Computed values

crystal & symmetry & system & functional & remark & result \\
\hline
Al4SnO7 & Pmn21, no. 31 & Al-site vanadium, 4b position, fractional coordinates 0.24, 0.67, 0.01 & HSE & - & transition level above valence band (-1/-2) 4.36 eV; transition level below conduction band (-1/-2) 0.31 eV \\
L12 Fe3Ge & - & isolated Te impurity & r²SCAN & it replaces Ge & heat of solution at saturation 1.55 eV; change of volume 10.3 Å³ per solute atom \\
orthorhombic CdP2 & - & - & GGA-PBEsol & - & electron effective mass 0.50 m_e \\
Cu4ZrS4 & I-42m, no. 121 & - & r²SCAN & - & highest polar longitudinal frequency 437 cm-1 \\
V2NiPd & P4/mmm, no. 123 & - & r²SCAN & - & reflectance (450 nm) 60 %; reflectance (550 nm) 57 %; reflectance (633 nm) 58 %; reflectance (650 nm) 59 % \\
FeRuAlSi & F-43m & - & r²SCAN & - & largest spin moment within a sphere 0.53 μB \\
Mg(IO3)2 & P21, no. 4 & - & r²SCAN & - & electron Frohlich coupling 3.01; electron polaron binding 197 meV; hole Frohlich coupling 4.51; hole polaron binding 302 meV \\
ZrP2O7 & Pnnm, no. 58 & V_{O} defect, lattice site 8h, frac. coords 0.2 0.93 0.27, in the growth limit where the defect forms most readily & r²SCAN with HSE06 band edges & further charges may be stable; The perfect crystal gains by a distortion that a defect or a carrier set off in another calculation, so it is probably unstable at 0 K, and these numbers are for the undistorted form & formation energy with Fermi level at valence band top (charge +2) -2.79 eV; formation energy with Fermi level at valence band top (charge +1) -1.00 eV; formation energy with Fermi level at valence band top (charge 0) 1.40 eV; formation energy with Fermi level at valence band top (charge -1) 7.12 eV; formation energy with Fermi level at valence band top (charge -2) 12.99 eV; formation energy with Fermi level at valence band top (charge -3) 19.47 eV \\